{"formula": "diamond cubic silicon", "sg": "#227", "case": "N interstitial next to a Ge substitutional", "xc": "hybrid DFT (HSE06)", "ε(+/0) − Ev [eV]": 0.51, "Ec − ε(+/0) [eV]": 0.63, "ε(0/−) − Ev [eV]": 0.93, "Ec − ε(0/−) [eV]": 0.21}
{"formula": "tetragonal AgCu2PS4", "sg": "#121", "case": "antisite Cu on the Ag sublattice", "xc": "r2SCAN with HSE06 band edges", "ε(0/2−) − Ev [eV]": 2.37, "Ec − ε(0/2−) [eV]": 0.16}
{"formula": "melt-quenched amorphous In40O60", "case": "Fe atom occupying an In site, arithmetic mean over sites", "xc": "hybrid DFT (HSE06)", "remark": "this method failed its lab check; a learned potential made the glass; often metastable", "ε(0/−) − Ev [eV]": 2.96, "Ec − ε(0/−) [eV]": -0.85}
{"formula": "monoclinic scandium(III) selenide", "sg": "#12", "case": "Zn atom occupying a Sc lattice site, 4g (0, 0.33, 0)", "xc": "hybrid DFT (HSE06)", "ε(+/0) − Ev [eV]": 0.01, "Ec − ε(+/0) [eV]": 1.39, "ε(0/−) − Ev [eV]": 0.01, "Ec − ε(0/−) [eV]": 1.39}
{"formula": "monoclinic HfO2", "sg": "P21/c", "case": "Mg on Hf's site next to interstitial F", "xc": "PBE0", "remark": "Mg_Hf–F_i(-1) can rearrange into a lower defect; Mg_Hf–F_i can rearrange into a lower defect", "ε(−/3−) − Ev [eV]": 2.54}
{"formula": "rhombohedral ZnGa4As4S", "sg": "#160", "case": "Li atom occupying a Zn lattice site", "xc": "r2SCAN with HSE06 band edges", "ε(0/−) − Ev [eV]": 0.04, "Ec − ε(0/−) [eV]": 1.39}
{"formula": "spinel ZnSc2O4", "case": "antisite Zn on the Sc sublattice", "xc": "DD-RSH-CAM", "remark": "further charges may be stable", "ε(+/−) − Ev [eV]": 1.33, "Ec − ε(+/−) [eV]": 5.08}
{"formula": "monoclinic AgCdAlTe3", "sg": "#8", "case": "vacancy on the Ag sublattice", "xc": "hybrid DFT (HSE06)", "ε(0/−) − Ev [eV]": 0.08, "Ec − ε(0/−) [eV]": 1.24}
{"formula": "orthorhombic barium hydroxybromide", "sg": "#62", "case": "N atom occupying an O lattice site", "xc": "DD-RSH-CAM", "ε(0/−) − Ev [eV]": 4.72, "Ec − ε(0/−) [eV]": 2.82}
{"formula": "CaMg2N2", "sg": "P-3m1", "case": "Ca on Mg's site", "xc": "r2SCAN with HSE06 band edges", "ε(+/0) − Ev [eV]": 0.22, "Ec − ε(+/0) [eV]": 3.03}
{"formula": "tetragonal AgCd2GaSe4", "sg": "#121", "case": "H interstitial", "xc": "hybrid DFT (HSE06)", "ε(+/0) − Ev [eV]": 1.43, "Ec − ε(+/0) [eV]": 0.01}
{"formula": "orthorhombic arsenic monosulfide", "sg": "#60", "case": "N atom occupying a S lattice site, Wyckoff 8d, x = 0.11, y = 0.39, z = 0.54", "xc": "r2SCAN+rVV10 with HSE06 band edges", "ε(0/−) − Ev [eV]": 0.06, "Ec − ε(0/−) [eV]": 1.15}
{"formula": "tetragonal Ba2GeSb4S10", "sg": "#135", "case": "Al atom occupying a Ge lattice site", "xc": "hybrid DFT (HSE06)", "ε(+/0) − Ev [eV]": 0.00, "Ec − ε(+/0) [eV]": 1.85, "ε(0/−) − Ev [eV]": 0.03, "Ec − ε(0/−) [eV]": 1.83}
{"formula": "tetragonal copper(I) tetrabromoaluminate", "sg": "#112", "case": "Be atom occupying an Al lattice site", "xc": "hybrid DFT (HSE06)", "remark": "further charges may be stable", "ε(0/−) − Ev [eV]": 0.63, "Ec − ε(0/−) [eV]": 3.35}
{"formula": "monoclinic BaZn2(PO4)2", "sg": "#14", "case": "Zn self-interstitial", "xc": "r2SCAN with HSE06 band edges", "remark": "further charges may be stable", "ε(2+/0) − Ev [eV]": 3.42, "Ec − ε(2+/0) [eV]": 2.70}
{"formula": "monoclinic Ba2SiSe4", "sg": "#11", "case": "vacancy on the Si sublattice", "xc": "hybrid DFT (HSE06)", "ε(2−/4−) − Ev [eV]": 2.39, "Ec − ε(2−/4−) [eV]": 0.86}